| compound | symmetry | method | result |
|---|---|---|---|
| SrMoW5S8 | P1 | PBEsol | unit cell volume 275.6 Å³; number of atoms in the cell 15 |
| PtAl$_{4}$Ge$_{5}$ | Cmcm, No. 63 | r2SCAN | volume of the unit cell (160 atoms) 3238 Å³; volume per atom 20.24 Å³ |